First-principles data

Task: estimate the DFT-r2SCAN result for Zr9Ti (Amm2).
Answer: mass per unit volume 6.30 g/cm^3, energy relative to competing phases 34 meV per atom, cohesive energy 5.56 eV/atom and D(E$_F$) 0.79 per eV per atom